Calculated properties

When Li2CdZrF8 [I-4] is calculated with r2SCAN shifted to the HSE06 gap, the index of refraction at 589 nm for light polarized perpendicular to the c-axis is 1.53 and the c-axis refractive index at 589 nm is 1.54.
We ran r2SCAN on ordered SrAu2Ga1.5Al0.5 [P-4m2, No. 115] and found that its Re εr at 633 nm wavelength is -9.8 and its imaginary part of the relative permittivity at 633 nm is 23.